1. CdTi₄ON₂ in P6̄m2, hexagonal: r2SCAN meta-GGA formation enthalpy -1.72 eV per atom
2. HfZrTiAlN in Amm2, orthorhombic, superlattice period 1 + 1: HSE06 hybrid DFT formation enthalpy -1.04 eV per atom
3. Cu₂ZnSnSe₂S₂ in Fmm2, orthorhombic: r2SCAN meta-GGA formation enthalpy -0.52 eV per atom
4. Cu₂ScAlO₄ in Pbcn, orthorhombic: r2SCAN meta-GGA formation enthalpy -2.40 eV per atom
5. RbAgPb₂Cl₇ in I4̄m2, tetragonal: r²SCAN+rVV10 formation enthalpy -1.30 eV per atom
6. Cu₃Sc₃SiSe₈ in P4̄, tetragonal: PET-OMAD-S (machine-learned potential) formation enthalpy -0.83 eV per atom
7. NbSn₃SSe₇ in P3m1, trigonal: SCAN+rVV10 formation enthalpy -0.47 eV per atom
8. Ba₃Ge₂Bi₃ in C2/m, monoclinic: r²SCAN+rVV10 formation enthalpy -0.76 eV per atom
9. Hg₄Se₃Te in Cm, monoclinic: r2SCAN meta-GGA formation enthalpy -0.23 eV per atom
10. Mg₂LaZn₃ in P6/mmm, hexagonal: r2SCAN meta-GGA formation enthalpy -0.23 eV per atom
11. ScAgSi2 in P4/nmm: HSE06 hybrid DFT formation enthalpy -0.23 eV per atom
12. beta-cadmium tellurite in Pnma, orthorhombic: r²SCAN, corrected for spin-orbit coupling formation enthalpy -1.23 eV per atom; vs measured: CdTeO3 (amorphous): formation enthalpy = -618 kJ/mol
13. CsRbMg₂Sb₂ in P4mm, tetragonal: HSE06 hybrid DFT formation enthalpy -0.68 eV per atom
14. CoPtPdNi in P2/m, monoclinic: GGA-PBEsol formation enthalpy 0.03 eV per atom
15. TiAu₃Zn₃ in R3̄, rhombohedral: r2SCAN meta-GGA (remark: doubtful) formation enthalpy -0.24 eV per atom
16. BaCd₂Pd in Cmcm, orthorhombic: DFT-LDA (remark: doubtful: it includes the strain energy of another functional's geometry) formation enthalpy -0.47 eV per atom